Compound & Space group & Functional & Result \\
\hline
cesium rubidium iridium fluoride CsRbIrF6 & No. 149 & HSE06 & calculated E_gap 2.18 eV \\
R-3m RbNdS2(0001) on R-3c Al2O3(0001) & - & r2SCAN+rVV10 & work of separation 0.48 J m-2; minimum atom–atom distance between film and substrate 2.48 Å; potential step due to the interface dipole -2.66 eV \\